- tetragonal tantalum aluminum silicide (Ta₄AlSi) in I422, #97: DFT (r2SCAN) volume of the conventional unit cell (Z = 2) 198.1 Å³
- cubic Sc-Tc-Cu-Au compound Sc₈Tc₄Cu₃Au in Pm3̄m, #221: DFT (r2SCAN) volume of the conventional unit cell 271.7 Å³, number of formula units Z 1, volume per atom 16.98 Å³
- monoclinic La₂SiO₄Se in P2/c, #13: DFT (PBE) volume of the unit cell (16 atoms) 265.9 Å³
- hexagonal ordered Sn₀.₅Ge₀.₅ in P6₃mc, #186: GFN1-xTB (tight binding) conventional cell volume (4 atoms) 113.1 Å³
- trigonal cesium potassium protactinium fluoride (CsKPaF₆) in P3̄1c, #163: DFT (r2SCAN) unit cell volume (18 atoms) 449.6 Å³
- Ra2Ba3SrSe6 in Cm: DFT (PBEsol) (remark: doubtful: it relaxed to a cell whose proportions differ from the given one's by over 8%) unit cell volume 846.0 Å³, number of atoms in the cell 24
- trigonal magnesium niobium oxide (MgNb₂O₄) in P3̄m1, #164: r2SCAN+rVV10 unit cell volume (7 atoms) 76.23 Å³
- Zn2GeSiN4 in I-42m: DFT (PBEsol) conventional cell volume 171.3 Å³, number of formula units Z 2
- orthorhombic ordered YAs₀.₅P₀.₂₅Sb₀.₂₅ in Cmmm, #65: PET-MAD-S 1.6 (machine-learned potential) cell volume V (16 atoms) 406.8 Å³, volume per atom 25.43 Å³
- B1 NbC: DFT (LDA) unit cell volume 86.68 Å³, number of atoms in the cell 8
- tetragonal Pd-Pb-Bi compound PdPb₃Bi₂ in P4/nmm, #129: optB86b-vdW volume of the unit cell (Z = 2) 331.8 Å³
- tetragonal Ta-W-Co compound TaWCo₆ in P4/mmm, #123: DFT (LDA) volume of the conventional unit cell 88.85 Å³, number of atoms in the cell 8
- TiAgAl2 in P3m1: DFT (PBE) unit-cell volume 67.23 Å³, number of atoms in the cell 4
- TiAl in P4/nmm: PET-MAD-S 1.6 (machine-learned potential) (remark: doubtful: it relaxed to a cell whose proportions differ from the given one's by over 8%) unit cell volume 65.91 Å³, number of formula units Z 2, volume per atom 16.48 Å³
- A15 V₃Pd: rev-vdW-DF2 volume of the conventional unit cell 109.2 Å³, number of atoms in the cell 8
- tetragonal Hf-Pd-Mn compound HfPd₂Mn in I4/mmm, #139: DFT (PBEsol) cell volume (8 atoms) 123.4 Å³
- tetragonal silver sodium indium telluride (AgNaIn₂Te₄) in I4̄2m, #121: PET-OMat-S+D3(BJ) (machine-learned potential) unit cell volume (16 atoms) 564.2 Å³, volume per atom 35.26 Å³
- Zr3NbMo2N6 in Cm: DFT (r2SCAN) unit cell volume (24 atoms) 275.8 Å³
- BaLaBiCl8 in C2: DFT (PBEsol) volume of the unit cell 562.9 Å³, number of formula units Z 2
- monoclinic cesium rubidium chloride (CsRb₅Cl₆) in C2/m, #12: r2SCAN+rVV10 unit cell volume (24 atoms) 867.4 Å³
- TiNb2Mo in Fm-3m: DFT (PBEsol) unit cell volume (Z = 4) 263.7 Å³
- CsCl-type NiAl: rVV10+SOC volume of the unit cell (Z = 1) 24.34 Å³, volume per atom 12.17 Å³
- orthorhombic Fe-Pt compound FePt in Amm2, #38: MACE-MPA-0 (machine-learned potential) cell volume V 169.6 Å³, number of formula units Z 6
- monoclinic rubidium thorium molybdenum oxide (Rb₈ThMo₆O₂₄) in C2/c, #15: DFT (r2SCAN) unit cell volume 2839 Å³, number of formula units Z 4
- monoclinic LiAlTe₂O₈ in C2/m, #12: DFT (r2SCAN) unit cell volume 299.5 Å³, number of atoms in the cell 24
- cubic perovskite SrNbO₃ in Pm3̄m, #221: DFT (PBEsol) unit-cell volume (Z = 1) 65.72 Å³, volume per atom 13.14 Å³
- orthorhombic GeZr₂TiO₈ in C222, #21: MACE-MPA-0 (machine-learned potential) cell volume 315.7 Å³, number of atoms in the cell 24
- orthorhombic Cs₂GeI₃Cl in Imm2, #44: r2SCAN+rVV10 volume of the unit cell (14 atoms) 606.6 Å³
- orthorhombic W-Mo-Rh-Pt compound WMoRhPt in Pmmm, #47: hybrid DFT (HSE06) volume of the unit cell (Z = 1) 58.65 Å³
- hexagonal rhenium carbide (Re₃C) in P6₃/mmc, #194: DFT (r2SCAN) cell volume V (8 atoms) 99.28 Å³
- TiSb in P63/mmc: DFT (r2SCAN) unit-cell volume (Z = 4) 174.6 Å³, volume per atom 21.83 Å³
- rhombohedral rhodium scandium sulfide (RhSc₃S₆) in R3̄, #148: vdW-DF2 cell volume V (hexagonal axes, Z = 3) 637.6 Å³